- BeCO3 [C2221]: DFT (r2SCAN) cell volume per atom 9.5 Å³ per atom